Simulation summary

According to Boltzmann transport at a constant relaxation time (r2SCAN's bands fitted to HSE06's, with spin-orbit coupling), Tl₃InTe₄ (space group I4̄2m, No. 121) (temperature: 600, bands: hse06, doping: 20) has a Seebeck coefficient with 10²⁰ holes per cm³ at 600 K from the bands alone of 112 μV/K, a conductivity mass with 10²⁰ holes per cm³ at 600 K of 0.48 mₑ, a complexity factor with 10²⁰ holes per cm³ at 600 K of 0.9, a peak power factor with holes at 600 K for 10 fs of 7.6 μW/(cm K²), a peak power factor with holes at 600 K for 10 fs along the best axis of 9.1 μW/(cm K²) and a ratio of the best axis's peak power factor with holes at 600 K to the worst axis's at that doping of 2.0.